Computed values

Pt2CuAl in P4/mmm by r²SCAN, from the Fermi surface -> average plasma frequency ωp 4.31 eV
Ta5AlGe2 in I4/mcm by r²SCAN, from the Fermi surface -> average plasma frequency ωp 2.37 eV
LiNi5Ge3 in P63/mcm by r²SCAN, from the Fermi surface -> average plasma frequency ωp 4.42 eV